Computed values

Within r2SCAN+rVV10, TlLuTe2 [R-3m, #166] is found to have a unit-cell volume (hexagonal axes, 12 atoms) of 398.3 Å³.
Within r²SCAN, γ-TiCu is found to have a cell volume V (Z = 2) of 56.40 Å³ and a volume per atom of 14.10 Å³.
AlZrSbO6 [P42nm, #102] was studied in r²SCAN, where its volume of the conventional unit cell equals 199.8 Å³, its number of atoms in the cell equals 18 and its volume per atom equals 11.10 Å³.
GaAl2P3 [P3m1, #156] was studied in PET-OMAD-S+D3(BJ) (machine-learned potential), where its unit cell volume (6 atoms) equals 119.0 Å³.
Within HSE, Ni2IrO5 [P-1, #2] is found to have a volume of the unit cell of 156.6 Å³ and a number of atoms in the cell of 16.
Within PET-OMat-S (machine-learned potential), In5Al2P7 [R3m, #160] is found to have a unit cell volume (hexagonal axes) of 1039 Å³ and a number of atoms in the cell of 42.
Sr2CdO3 [P-3m1, #164] was studied in optB88-vdW, where its unit cell volume (Z = 1) equals 95.38 Å³.
Within PBE+D3(BJ), TaMoS3Se [P3m1, #156] is found to have a cell volume (Z = 1) of 111.9 Å³.
Within PET-OMat-S (machine-learned potential), BaAgVTe3 [P21/m, #11] is found to have a unit cell volume of 355.0 Å³, a number of formula units Z of 2 and a volume per atom of 29.58 Å³.
BaCdH2O2At2 [Cm, #8] was studied in r²SCAN, where its cell volume V (Z = 2) equals 408.4 Å³.
NaTlTiF6 [P312, #149] was studied in r²SCAN, where its volume of the unit cell (9 atoms) equals 158.0 Å³ and its volume per atom equals 17.56 Å³.
Within MACE-MPA-0 (machine-learned potential), Cu6Sn5 [C2/c, #15] is found to have a volume of the unit cell (Z = 4) of 804.9 Å³.
PbAs2O6 [P-31m] was studied in GGA-PBEsol, where its conventional cell volume equals 115.2 Å³ and its number of formula units Z equals 1.
CeCdCl6 [C2/m, #12] was studied in r2SCAN+rVV10, where its cell volume V equals 441.4 Å³ and its number of atoms in the cell equals 16.
Within rev-vdW-DF2, InB5As6 [Amm2, #38] is found to have a unit cell volume (Z = 2) of 476.2 Å³.
Within r2SCAN+D4, pyrite FeS2 [Pa-3, #205] is found to have a cell volume of 156.0 Å³ and a number of atoms in the cell of 12.
Within GGA-PBEsol, PtCoMn4 [P21/m, #11] (remark: doubtful) is found to have a unit cell volume (Z = 2) of 140.2 Å³ and a volume per atom of 11.69 Å³.
Within r2SCAN+rVV10, BaCaSi4 [P-3m1] is found to have a cell volume V of 138.4 Å³, a number of atoms in the cell of 6 and a volume per atom of 23.07 Å³.
PdF4 [I41md, #109] was studied in r2SCAN+SOC, where its unit cell volume equals 252.4 Å³ and its number of atoms in the cell equals 20.
Within rev-vdW-DF2, ZnSnS3 [R-3] is found to have a cell volume (hexagonal axes, Z = 6) of 646.3 Å³.
stannite Cu2ZnGeSe4 [I-42m] was studied in vdW-DF-cx, where its conventional cell volume equals 347.8 Å³ and its number of atoms in the cell equals 16.
W2S2SeTe [Cm, #8] was studied in rev-vdW-DF2, where its volume of the unit cell equals 491.9 Å³ and its number of formula units Z equals 4.
Ir2RhCo9 [P-62m, #189] was studied in PET-OMat-S (machine-learned potential), where its volume of the unit cell equals 143.9 Å³ and its number of atoms in the cell equals 12.
CaAuF5 [P-1, #2] was studied in GGA-PBEsol, where its volume of the conventional unit cell equals 122.4 Å³, its number of atoms in the cell equals 7 and its volume per atom equals 17.49 Å³.
KAgSbBr5 [C2/c, #15] was studied in r2SCAN+rVV10, where its unit cell volume (Z = 4) equals 1066 Å³ and its volume per atom equals 33.32 Å³.
Within DFT-LDA, Bi2Te [P4/nmm] is found to have a unit-cell volume of 182.5 Å³, a number of atoms in the cell of 6 and a volume per atom of 30.42 Å³.
Within SevenNet-l3i5 (machine-learned potential), Ga4AsP3 [P-43m, #215] is found to have a volume of the conventional unit cell of 171.4 Å³, a number of atoms in the cell of 8 and a volume per atom of 21.42 Å³.
Nb3P4 [Immm] was studied in OFR2, where its cell volume V (14 atoms) equals 215.2 Å³.
Within r²SCAN, Rh4InAs3 [Imm2, #44] is found to have a volume of the conventional unit cell (Z = 2) of 262.6 Å³ and a volume per atom of 16.41 Å³.
LaAuIn [P-62m, #189] was studied in MACE-MPA-0 (machine-learned potential), where its unit cell volume (Z = 3) equals 234.2 Å³ and its volume per atom equals 26.02 Å³.
Fe3BO6 [Pnma] was studied in r²SCAN, where its cell volume (Z = 4) equals 380.4 Å³.
Within rev-vdW-DF2, W2TiS2Se2Te2 [P3m1, #156] is found to have a unit cell volume (9 atoms) of 195.8 Å³ and a volume per atom of 21.75 Å³.